Simulation summary

With DFT-LDA, we obtain for Al5Co3Cu4 (Cmm2) (remark: another spin order may be lower) a total spin moment of 2.23 μB/formula unit. With r2SCAN meta-GGA, we obtain for TiMnFe2Ir2Al2 (C2) a total spin moment of 0.00 μB per formula unit. Calculations on As2Ca2Zn (Cmc21) with HSE06 hybrid DFT yield a net magnetisation of 0.00 μB per formula unit. With PBEsol+SOC, we obtain for UAl3 (Pm-3m) (remark: not the ground state) a net magnetic moment of 1.75 μB/formula unit. With r2SCAN meta-GGA, we obtain for Al4C4Th (I4/m) a magnetic moment per formula unit of 0.00 μB. With HSEsol, we obtain for O20Pb3Pt2Sn5 (Cmmm) a total magnetic moment per formula unit of 0.00 μB. Calculations on BaGe2Mg2 (I4/mmm) with r2SCAN+rVV10 yield a net magnetisation of 0.00 μB per formula unit. Calculations on Cs2I2K2O (I4/mmm) with r2SCAN+rVV10 yield a magnetic moment of 0.00 μB/formula unit.